With PBEsol+DMFT, we obtain for Pt$_{3}$Ir$_{2}$Co$_{5}$ (P3m1) (+0.75% biaxial strain in the (0001) plane) a Sommerfeld parameter γ of 158.7 mJ/(mol K²). Calculations on RuPdSi (F-43m) with DFT (LDA) yield a lowest zone-centre optic mode frequency (negative when imaginary) of 226.4 cm-1, an average linear thermal expansion coefficient at room temperature of 6.467 ×10⁻⁶ K⁻¹, a Grüneisen coefficient at a temperature of 300 K of 1.684, a C$_{p}$(300 K) of 68.31 J/(mol K) and an entropy at 298.15 K of 80.46 J/(mol K). With r2SCAN+DMFT at 600 K with a fixed double counting, we obtain for HfTiAs (Pnma) a spectral weight on magnetic ions normalised to the total at the poorer edge of the DMFT energy gap, assigned 0 if there is no gap or a broad band sets it of 0.00 % and an electronic heat capacity coefficient by DMFT of 6.18 mJ/(mol K²). Calculations on TaNbMo$_{2}$ (Fm-3m) with PBEsol+DMFT yield a Sommerfeld parameter γ of 5.560 mJ/(mol K²). Calculations on ZrFe$_{3}$Zn$_{9}$ (C2/m) with DFT-r2SCAN yield an E above hull of 76 meV per atom, a cohesive energy of 2.60 eV per atom, a density of states at the Fermi energy of 0.39 per eV per atom, an unrenormalised electronic heat capacity coefficient of 12.0 mJ/(mol K²) and a volumetric mass density of 7.61 g/cm³. Calculations on NbPd4Au3 (I4/mmm) with DFT-r2SCAN yield an E above hull of 26 meV per atom, a cohesive energy of 4.39 eV per atom, a density of states at the Fermi energy of 0.47 per eV per atom, an unrenormalised electronic heat capacity coefficient of 8.88 mJ/(mol K²), a volumetric mass density of 14.27 g/cm³ and a formation energy with SOC of -0.261 eV per atom. Calculations on ScMgSn$_{2}$ (I4/mmm) with DFT-r2SCAN yield an E above hull of 104 meV per atom, a cohesive energy of 3.41 eV per atom, a density of states at the Fermi energy of 0.57 per eV per atom, an unrenormalised electronic heat capacity coefficient of 5.40 mJ/(mol K²), a volumetric mass density of 5.63 g/cm³ and a formation energy with SOC of -0.344 eV per atom. With r2SCAN+rVV10, we obtain for amorphous LaHfSrO$_{x}$ (La:Hf:Sr = 44:28:28) (remark: a learned potential made the glass) a phonon entropy at room temperature of 3.07 k_B per atom and a zero-point energy per atom of 52.7 meV per atom. Calculations on YMg2Pt4Al (R-3m) with DFT-r2SCAN yield an E above hull of 79 meV per atom, a cohesive energy of 5.25 eV per atom, a density of states at the Fermi energy of 0.36 per eV per atom, an unrenormalised electronic heat capacity coefficient of 6.88 mJ/(mol K²), a volumetric mass density of 11.54 g/cm³ and a formation energy with SOC of -0.979 eV per atom. Calculations on Eu$_{2}$VMoO$_{8}$ (I-4) with DFT-r2SCAN yield an E above hull of 0.0 meV per atom, a cohesive energy of 6.04 eV per atom, a density of states at the Fermi energy of 0.84 per eV per atom, an unrenormalised electronic heat capacity coefficient of 23.6 mJ/(mol K²) and a volumetric mass density of 6.06 g/cm³. With PET-OMAD-S (machine-learned potential), we obtain for HfRu2Si (Fm-3m) a lowest zone-centre optic mode frequency (negative when imaginary) of 193.8 cm-1, an average linear thermal expansion coefficient at room temperature of 6.592 ×10⁻⁶ K⁻¹, a Grüneisen coefficient at a temperature of 300 K of 1.766, a C$_{p}$(300 K) of 92.28 J/(mol K) and an entropy at 298.15 K of 109.64 J/(mol K). Calculations on TiPtZn (P-62m) with DFT-r2SCAN yield an E above hull of 34 meV per atom, a cohesive energy of 4.70 eV per atom, a density of states at the Fermi energy of 0.53 per eV per atom, an unrenormalised electronic heat capacity coefficient of 3.78 mJ/(mol K²), a volumetric mass density of 11.39 g/cm³ and a formation energy with SOC of -0.748 eV per atom. Calculations on Hf$_{2}$ZrTi$_{3}$N$_{6}$ (C2/m) (at 3 GPa) with PBEsol+DMFT yield a Sommerfeld parameter γ of 11.58 mJ/(mol K²). Calculations on Ca$_{2}$Au$_{7}$Al$_{12}$ (P-3) with DFT-r2SCAN yield an E above hull of 50 meV per atom, a cohesive energy of 3.91 eV per atom, a density of states at the Fermi energy of 0.34 per eV per atom, an unrenormalised electronic heat capacity coefficient of 16.6 mJ/(mol K²), a volumetric mass density of 7.66 g/cm³ and a formation energy with SOC of -0.559 eV per atom. With DFT-r2SCAN, we obtain for Y3AuAl3 (C2/m) an E above hull of 26 meV per atom, a cohesive energy of 4.43 eV per atom, a density of states at the Fermi energy of 0.62 per eV per atom, an unrenormalised electronic heat capacity coefficient of 10.29 mJ/(mol K²), a volumetric mass density of 5.51 g/cm³ and a formation energy with SOC of -0.650 eV per atom. With DFT-r2SCAN, we obtain for Cu2FeGeSe4 (I-42m) a phonon entropy at 50 K of 38.4 J/(mol K), a phonon entropy at 100 K of 107.2 J/(mol K), a phonon entropy at 200 K of 216.8 J/(mol K), a phonon entropy at 298 K of 290.4 J/(mol K), a phonon entropy at 600 K of 425.6 J/(mol K) and a phonon entropy at 1000 K of 527.2 J/(mol K).